Calculated properties

Compound  Space group  Theory  Remark  Result
Mo2S3 (dimolybdenum trisulfide)  P21/m  GFN1-xTB (tight binding)  doubtful: it relaxed to a cell whose proportions differ from the given one's by over 8%  conventional cell volume 187.5 Å³; number of formula units Z 2
Ta2S  Pbcm  DFT (LDA)  -  conventional cell volume 603.7 Å³; number of formula units Z 12
Hf2Sn3S4Se6  P3m1  BEEF-vdW  -  conventional cell volume (15 atoms) 409.4 Å³
Ba2NiWO6 (barium nickel tungstate)  Fm-3m  HSEsol  -  conventional cell volume (40 atoms) 508.8 Å³
Ni4InSn2Sb  Pmm2  DFT-HSE06  -  conventional cell volume (8 atoms) 128.5 Å³; volume per atom 16.07 Å³
Rb2Cd3SnP4  Cm  r2SCAN+rVV10  -  conventional cell volume (Z = 2) 535.8 Å³
Sc2InN3  P-3m1  optB88-vdW  -  conventional cell volume 72.34 Å³; number of atoms in the cell 6; volume per atom 12.06 Å³
K4SrI6  R-3c  r2SCAN+rVV10  -  conventional cell volume (hexagonal axes) 2837 Å³; number of formula units Z 6; volume per atom 42.98 Å³
WAl3  Pmm2  DFT-r2SCAN  -  conventional cell volume (Z = 1) 60.69 Å³; volume per atom 15.17 Å³
Ge3SeS5  R3  HSE06+D3(BJ)  -  conventional cell volume (hexagonal axes) 518.5 Å³; number of formula units Z 3; volume per atom 19.21 Å³
α-potassium tetrabromozincate  -  r2SCAN+rVV10  -  conventional cell volume 447.4 Å³; number of atoms in the cell 14
Ti3InSi2  P4/mmm  DFT-PBEsol  -  conventional cell volume (6 atoms) 93.10 Å³; volume per atom 15.52 Å³
Zr8O3N9  R-3  DFT-r2SCAN  -  conventional cell volume (hexagonal axes, Z = 6) 1570 Å³
Gd3CuO6  P-1  r2SCAN+U  -  conventional cell volume 267.4 Å³; number of atoms in the cell 20; volume per atom 13.37 Å³
Na6AuAgO4  Cmmm  DFT-r2SCAN  -  conventional cell volume (48 atoms) 855.0 Å³
Pb2Si3C3Sn2  R3m  r2SCAN+rVV10  -  conventional cell volume (hexagonal axes) 549.2 Å³; number of formula units Z 3; volume per atom 18.31 Å³
Ni2CoInSb  P3m1  MACE-MPA-0 (machine-learned potential)  -  conventional cell volume (5 atoms) 78.62 Å³
TaNbGe3As  Cm  DFT-HSE06  -  conventional cell volume 210.7 Å³; number of atoms in the cell 12
zinc-blende boron antimonide  -  MACE-MPA-0+D3(BJ) (machine-learned potential)  -  conventional cell volume 146.1 Å³; number of formula units Z 4
chalcopyrite CuInS2  I-42d  DFT-r2SCAN  -  conventional cell volume 339.4 Å³; number of formula units Z 4
SrNiCuSi  P-6m2  DFT-r2SCAN  -  conventional cell volume (8 atoms) 151.1 Å³; volume per atom 18.89 Å³
CsNbI6  R-3m  PET-MAD-S 1.6 (machine-learned potential)  -  conventional cell volume (hexagonal axes) 1155 Å³; number of formula units Z 3
BaCaSnO4  Cmcm  DFT-PBEsol  -  conventional cell volume (Z = 4) 419.5 Å³; volume per atom 14.98 Å³
PdIn  P6/mmm  DFT-HSE06  -  conventional cell volume (6 atoms) 122.1 Å³; volume per atom 20.35 Å³